DFT results

With DFT-r2SCAN, we obtain for Ba4SrAu4 (C2/m) a D(EF) of 0.69 per eV per atom.
With DFT-r2SCAN, we obtain for Al2AgLi2 (No. 166) a D(EF) of 0.17 per eV per atom.
With DFT-r2SCAN, we obtain for YMgPt2Ge2 (P-3m1) a D(EF) of 0.38 per eV per atom.
Calculations on In2Au8Cu3 (No. 65) with DFT-r2SCAN yield a D(EF) of 0.31 per eV per atom.
Calculations on Y6SbS4 (Cmcm) with DFT-r2SCAN yield a D(EF) of 0.56 per eV per atom.
Calculations on PtNi6Y12 (No. 204) with DFT-r2SCAN yield a D(EF) of 0.94 per eV per atom.
Calculations on Co2Sc3 (No. 164) with DFT-r2SCAN yield a D(EF) of 0.65 per eV per atom.
With DFT-r2SCAN, we obtain for Ir2PaEu (No. 59) a D(EF) of 0.87 per eV per atom.
Calculations on GaFeNi2 (No. 123) with DFT-r2SCAN yield a D(EF) of 0.39 per eV per atom.
Calculations on Au9Pd3Sr (No. 12) with DFT-r2SCAN yield a D(EF) of 0.33 per eV per atom.
Calculations on Ni2ScLa (No. 166) with DFT-r2SCAN yield a D(EF) of 0.79 per eV per atom.
With DFT-r2SCAN, we obtain for CaRhSb (Pnma) a D(EF) of 0.57 per eV per atom.
With DFT-r2SCAN, we obtain for Al4Pd2Li (No. 166) a D(EF) of 0.29 per eV per atom.
With r2SCAN+rVV10, we obtain for Au2La6ON (No. 14) a D(EF) of 0.62 per eV per atom.
Calculations on Zn6CaSr5 (No. 65) with DFT-r2SCAN yield a D(EF) of 0.68 per eV per atom.
With r2SCAN+U, we obtain for HgV4O10 (C2/m) a D(EF) of 0.077 per eV per atom.
With DFT-r2SCAN, we obtain for CrZr2Se4 (C2/m) a D(EF) of 0.34 per eV per atom.
Calculations on Sr2Ru2As2N (C2/m) with DFT-r2SCAN yield a D(EF) of 0.45 per eV per atom.
With DFT-r2SCAN, we obtain for Al3AuLa2 (No. 69) a D(EF) of 0.71 per eV per atom.
Calculations on SnFe13La6 (No. 140) with DFT-r2SCAN yield a D(EF) of 0.78 per eV per atom.
With DFT-r2SCAN, we obtain for Au2KO4 (No. 88) a D(EF) of 0.32 per eV per atom.
Calculations on GaNi9Y2 (No. 65) with DFT-r2SCAN yield a D(EF) of 0.72 per eV per atom.
With DFT-r2SCAN, we obtain for CaMg3Rh2 (P6/mmm) a D(EF) of 0.42 per eV per atom.
With DFT-r2SCAN, we obtain for Mn3RuIr12 (P4/mmm) a D(EF) of 0.80 per eV per atom.
Calculations on Sc3SiN (P4/mbm) with DFT-r2SCAN yield a D(EF) of 0.60 per eV per atom.
Calculations on Pd2NiMg (No. 123) with DFT-r2SCAN yield a D(EF) of 0.42 per eV per atom.
Calculations on Mn4Nb3B7 (No. 63) with DFT-r2SCAN yield a D(EF) of 0.37 per eV per atom.
Calculations on GaZnIrCa (No. 38) with DFT-r2SCAN yield a D(EF) of 0.37 per eV per atom.
With DFT-r2SCAN, we obtain for NiTaZr (No. 69) a D(EF) of 0.77 per eV per atom.
With DFT-r2SCAN, we obtain for TiMoB3 (Cmcm) a D(EF) of 0.30 per eV per atom.
Calculations on Co4La3Si4 (No. 71) with DFT-r2SCAN yield a D(EF) of 0.70 per eV per atom.
With DFT-r2SCAN, we obtain for CoBa3N2F (No. 123) a D(EF) of 0.32 per eV per atom.